First-principles data

compound & space group & functional & result & experimental value \\
\hline
Li$_{2}$CeBr$_{4}$Cl$_{2}$ & C2/m, #12 & HSE06 hybrid DFT & theoretical band gap 2.62 eV & - \\
intermetallic TbPt2Al & Pnma, No. 62 & DFT (PBE) & volume 18.6 Å³ per atom & - \\
WON & P21/c & r2SCAN meta-GGA & bulk modulus 318 GPa & - \\
LaCeTaO6 & P321 & r2SCAN meta-GGA & electronic permittivity by r2SCAN 5.05 & - \\
Ba$_{2}$LaTaO$_{6}$ & Fm$\bar{3}$m, #225 & r2SCAN meta-GGA & bulk modulus 136 GPa & - \\
ZrZnGa & P4/nmm, #129 & phonons alone in PBEsol, at 300 K & mean free path of electrons at 300 K 8.9 nm & - \\
Rb$_{2}$NiH$_{2}$ & I4/mmm, #139 & HSE06 hybrid DFT & theoretical least direct gap 1.01 eV & - \\
CsPbHfF7 & C2/c & DFT (PBE) & energy of formation -3.20 eV per atom & - \\
Cs$_{2}$PoTeO$_{6}$ & Fm$\bar{3}$m, #225 & r2SCAN+rVV10 & bulk modulus 134 GPa & - \\
MoSi$_{2}$O$_{5}$(AsO$_{4}$) & Ccce, #68 & r2SCAN+U & volume 13.0 Å³ per atom & - \\
strontium hafnate & Pnma, #62 & r2SCAN meta-GGA & density 7.64 g/cm³; energy above competing phases -49 meV/atom; cohesive energy 6.99 eV/atom & density 7.6 g/cm³ (orthorhombic perovskite) \\
CdIn$_{3}$ & Pm$\bar{3}$m, #221 & r2SCAN meta-GGA & density 7.53 g/cm³; cohesive energy 2.04 eV/atom; states at Fermi level 0.36 per eV per atom & - \\